Computed values

Crystal  Symmetry  Theory  Volume [Å^3/atom]
ZnMnCr4S8  F-43m  r2SCAN  18
CdCaSr  P4/nmm  r2SCAN+rVV10  36